Simulation summary

According to DFT (PBEsol), Al₂LuO₆Sc in I-42m has a unit cell volume (Z = 2) of 191.4 Å³.
At the DFT (r2SCAN) level, AuMnSi₂ in P1 shows a volume of the unit cell of 1099 Å³ and a number of formula units Z of 20.